Simulation summary

Formula	Space group	System	Theory	Result	measured
Ca1 Ge3 S4	#6	-	r2SCAN+rVV10	energy of formation -0.84 eV/atom	-
TlSc3Te5	C2/m	-	HSE	volume 32.8 Å³/atom	-
Pt1 Rh2 Sc4 Sn1	#166	-	r²SCAN	volume 18.3 Å³/atom	-
rutile-type chromium(IV) oxide	-	-	optB88-vdW	energy of formation -2.18 eV/atom	formation enthalpy -140.9 kcal/mol (298 K)
Au10 Ba1 La1	#47	-	r²SCAN	mean Bader basin volume (Ba) 25.2 Å³; mean Bader basin volume (La) 22.5 Å³; mean Bader basin volume (Au) 21.2 Å³	-
anatase titanium(IV) oxide	#141	interstitial K	HSE	transition level below conduction band (+1/0) 0.00 eV	-
La1 O4 Zn3	#223	-	SevenNet-0 (machine-learned potential)	longitudinal speed of sound in a polycrystal 5.194 km/s; transverse speed of sound in a polycrystal 2.215 km/s; elastic Debye temperature 316.9 K	-
Ag2 Au3 La2	#63	-	r²SCAN	volume 23.8 Å³/atom	-
H5 Zr3(001) surface	#12	-	r²SCAN	work function 3.61 eV	-
Gd1 Mn1 O6 Te1	#15	-	r²SCAN	largest atomic moment 6.86 μB; magnetisation 0.00 T; lead of parallel spins over the best other order -1 meV per magnetic atom	-
Ca1 La1 O6 Sb1 Sr1	#7	-	r²SCAN	vibrational free energy (50 K) 58 meV/atom; vibrational free energy (100 K) 57 meV/atom; vibrational free energy (200 K) 46 meV/atom; vibrational free energy (298 K) 27 meV/atom; vibrational free energy (600 K) -68 meV/atom; vibrational free energy (1000 K) -251 meV/atom	-
K2TlAlF6	R-3	-	HSE	calculated band gap 6.29 eV	-
Bi12SiO20	I23	-	r²SCAN	electron Frohlich coupling 2.89; electron polaron binding 134 meV; hole Frohlich coupling 3.18; hole polaron binding 148 meV; hole polaron mass 3.0 m_e; mean longitudinal polar phonon 44 meV	-
sodium β-alumina (NaAl₁₁O₁₇)	#194	-	HSE	elastic constant C33 276 GPa; elastic constant C44 41.7 GPa; elastic constant C66 105 GPa	C33 230 GPa (beta alumina, single crystal, optical interferometry), C44 45 GPa (beta alumina, single crystal, optical interferometry), C66 108 GPa (beta alumina, single crystal, optical interferometry)
Br4 I3 S1 V3	#8	-	r2SCAN+U+rVV10	field gradient Vzz (S) -2.11 ×10²¹ V/m²; field gradient's asymmetry (S) 0.41; quadrupole coupling size (S) 3.54 MHz; highest NQR line (S) 1.82 MHz	-
YZn(111)/TiGe₂(010) junction	-	-	r2SCAN+rVV10	work of separation 2.81 J/m²; shortest distance across 2.84 Å; contact potential -2.09 eV	-